Simulation summary

Formula  Space group  Method  E_g (r2SCAN, no SOC) [eV]
Bi2CaO6Pd  R3  r2SCAN  1.37
MgSe4Sn2  C2/m  r2SCAN  0.50
Y3In3ZrSe8  R-3m  r2SCAN  0.22
K2PbSb2Sn  P3m1  r2SCAN  0.08